First-principles data

With r2SCAN, we obtain for In3AlN4 [Pmn21] a net magnetic moment of 0.00 μB per formula unit.

Calculations on CuAlSiSe4 [I-4] with r2SCAN+rVV10 yield a net magnetic moment of 0.00 μB per formula unit.

Calculations on rhombohedral nickel stannate [R-3] with LDA+U (remark: other calculations of this phase find no net moment) yield a magnetic moment of 2.0 μB per formula unit.

With r2SCAN, we obtain for hexagonal ZrNbSi [P-62m] a net magnetic moment of 0.19 μB/formula unit.

With r2SCAN+rVV10, we obtain for monoclinic BiMnSe2I [C2/m] a net moment of 0.00 μB/formula unit.

Calculations on monoclinic Bi3S4 [P21/m] with r2SCAN yield a total spin moment of 0.00 μB/formula unit.

Calculations on monoclinic TlAg3O3 [C2/c] with r2SCAN yield a magnetic moment of 0.00 μB per formula unit.

Calculations on YSc2Te3 [P63/mmc] with r2SCAN+rVV10 yield a total spin moment of 1.89 μB/formula unit.